{"compound": "AlB3N4", "space_group": "P-43m", "method": "DFT (r2SCAN)", "unit cell volume [Å³]": 55.78, "number of atoms in the cell": 8, "volume per atom [Å³]": 6.972}
{"compound": "Pb2ZrSnO6", "space_group": "Pmm2", "method": "DFT (PBEsol)", "unit-cell volume [Å³]": 140.8, "number of atoms in the cell": 10}
{"compound": "PbSn3Te4", "space_group": "Pm-3m", "method": "DFT (PBE)", "unit cell volume [Å³]": 268.7, "number of formula units Z": 1, "volume per atom [Å³]": 33.59}
{"compound": "F3PtTl", "space_group": "Pm-3m", "method": "DFT (PBEsol)", "unit-cell volume [Å³]": 80.36, "number of atoms in the cell": 5}
{"compound": "MoTi", "space_group": "P21/m", "method": "DFT (r2SCAN)", "unit cell volume [Å³]": 63.77, "number of formula units Z": 2, "volume per atom [Å³]": 15.94}
{"compound": "Nb8Ni3Ru", "space_group": "C2/m", "method": "DFT (PBEsol)", "cell volume [Å³]": 369.9, "number of formula units Z": 2}
{"compound": "Ca4Pd3Zn", "space_group": "I4/mcm", "method": "DFT (r2SCAN)", "unit-cell volume (Z = 4) [Å³]": 714.9}
{"compound": "Ag2CTi", "space_group": "I4/mmm", "method": "DFT (r2SCAN)", "unit-cell volume [Å³]": 338.4, "number of atoms in the cell": 24}